compound  symmetry  theory  result
RbMnCl3  Pm-3m  r2SCAN+U+rVV10  smallest energy separation to the next band among states near the valence band maximum 0.00 eV; effective hole mass mh* along the direction of smallest mass 2.49 m_0; mh* along the heaviest direction 2.49 m_0; vertical energy spacing from the valence band edge to the next band below 0.00 eV
Cr5O12  R-3  r2SCAN+U  smallest energy separation to the next band among states near the valence band maximum 0.00 eV; effective hole mass mh* along the direction of smallest mass 20.24 m_0; mh* along the heaviest direction 30.12 m_0; vertical energy spacing from the valence band edge to the next band below 0.07 eV; abs(Ec↑ − Ec↓) 0.00 eV; depth of the highest opposite-spin valence state below the valence band maximum 0.00 eV
MnNiTl2O6  R3  r2SCAN+U  smallest energy separation to the next band among states near the valence band maximum 0.00 eV; effective hole mass mh* along the direction of smallest mass 2.86 m_0; mh* along the heaviest direction 8.33 m_0; vertical energy spacing from the valence band edge to the next band below 0.12 eV; abs(Ec↑ − Ec↓) 0.04 eV; depth of the highest opposite-spin valence state below the valence band maximum 0.33 eV
CuSeCN  P63mc  r2SCAN+D4  smallest energy separation to the next band among states near the valence band maximum 0.00 eV; effective hole mass mh* along the direction of smallest mass 0.76 m_0; mh* along the heaviest direction 0.88 m_0; vertical energy spacing from the valence band edge to the next band below 0.00 eV
VBr2  P-3m1  r2SCAN+U+rVV10  smallest energy separation to the next band among states near the valence band maximum 0.01 eV; effective hole mass mh* along the direction of smallest mass 4.89 m_0; mh* along the heaviest direction 6.35 m_0; vertical energy spacing from the valence band edge to the next band below 0.12 eV
TiIrBi  F-43m  r2SCAN+D4  smallest energy separation to the next band among states near the valence band maximum 0.00 eV; effective hole mass mh* along the direction of smallest mass 0.89 m_0; mh* along the heaviest direction 0.89 m_0; vertical energy spacing from the valence band edge to the next band below 0.00 eV